compound & space group & theory & result \\
\hline
(NO₂)SbF₆ (nitryl hexafluoroantimonate) & Cmmm, No. 65 & r2SCAN+rVV10 & density-of-states mass of conduction electrons 12 m0; 300 K effective density of conduction-band states N_C 1.1e+21 cm⁻³; splitting between the lowest and second-lowest conduction bands 0.03 eV; valence-band hole effective mass 8.6 m0; hole density-of-states effective mass 15 m0; valence band effective density of states N_v at 300 K 1.4e+21 cm⁻³ \\
K2TlPdF6 & C2/m & r2SCAN & density-of-states mass of conduction electrons 4.8 m0; 300 K effective density of conduction-band states N_C 2.6e+20 cm⁻³; CB1–CB2 separation within the CBM spin channel 0.47 eV; valence-band hole effective mass 1.9 m0; hole density-of-states effective mass 1.8 m0; valence band effective density of states N_v at 300 K 6.2e+19 cm⁻³ \\
C₁₃H₁₀Cl₂O₃ & P1̄, No. 2 & r2SCAN+rVV10 & density-of-states mass of conduction electrons 8.0 m0; 300 K effective density of conduction-band states N_C 5.6e+20 cm⁻³; splitting between the lowest and second-lowest conduction bands 0.03 eV; valence-band hole effective mass 5.3 m0; hole density-of-states effective mass 6.8 m0; valence band effective density of states N_v at 300 K 4.5e+20 cm⁻³ \\
Rb₄HCl₂F & P2/m, No. 10 & r2SCAN+rVV10 & density-of-states mass of conduction electrons 1.6 m0; 300 K effective density of conduction-band states N_C 5.2e+19 cm⁻³; splitting between the lowest and second-lowest conduction bands 0.46 eV; valence-band hole effective mass 8.1 m0; hole density-of-states effective mass 7.3 m0; valence band effective density of states N_v at 300 K 4.9e+20 cm⁻³ \\